DFT results

| Formula | Space group | System | Theory | Result |
|---|---|---|---|---|
| monoclinic KVS$_2$O$_8$ | C2/m | - | r²SCAN | atomic volume 13.7 Å³/atom |
| Cs2LiIn3F12 | R-3m | - | r²SCAN | conduction-band effective mass 0.61 m_0 |
| tetragonal Zr$_3$Mn$_2$Ag | P4/mmm | - | r²SCAN | average spin moment m$_s$ per Mn site including the moments it induces 2.43 Bohr magnetons |
| cubic ZrCu$_3$S$_4$ | P-43m | at the lattice parameters of TiCu$_3$S$_4$ | r²SCAN | electron-phonon coupling constant λ 0.440; electronic mean free path at T = 300 K 2.482 nm |
| Li2CdGeO4 | Pmn21 | - | an optimally tuned hybrid (PBE-based, with a spin-orbit correction) | calculated direct–fundamental bandgap difference (optimally tuned hybrid functional) 0.14 eV |
| La3Ag2Si4 | C2/m | - | r²SCAN | B$_0$ 85 GPa |
| BeZnS2 | P-4m2 | - | r²SCAN | average lattice thermal conductivity at 300 K 27.46 W/m·K; basal-plane (⊥ c) lattice thermal conductivity at T = 300 K 31.13 W/m·K; c-axis κ$_{lat}$ at 300 K 20.12 W/m·K; mean phonon thermal conductivity κ$_{ph}$ at 300 K, excluding phonon-isotope scattering 30.08 W/m·K |
| trigonal ordered CdSe$_{0.5}$S$_{0.5}$ | P3m1 | cadmium-site indium (In$_{\mathrm{Cd}}$), growth environment in which the defect forms most readily, lattice site 1b (1/3, 2/3, 0.48) | r2SCAN+rVV10 with HSE06 band edges | defect formation energy E^f for a mid-gap Fermi level -0.51 eV |